Simulation summary

According to r2SCAN meta-GGA, SnGe2O6 (No. 5) has a cell volume of 265.0 Å³, a number of atoms in the cell of 18 and a volume per atom of 14.72 Å³.